Compound  Symmetry  System  Functional  Result
beta-silicon carbide  -  substitutional tungsten impurity at the silicon site, growth conditions giving the lowest defect formation energy  r2SCAN with HSE06 band edges  formation energy in the +1 charge state with the Fermi level at the valence band maximum 2.54 eV; formation energy in the 0 charge state with the Fermi level at the valence band maximum 4.43 eV; formation energy in the -1 charge state with the Fermi level at the valence band maximum 7.30 eV
La2SiO5  C2/c  F on O's site, site 4e at 0 0.25 0.25, in the growth that favours it most  r2SCAN with HSE06 band edges  formation energy in the +1 charge state with the Fermi level at the valence band maximum -3.58 eV; formation energy in the 0 charge state with the Fermi level at the valence band maximum 1.40 eV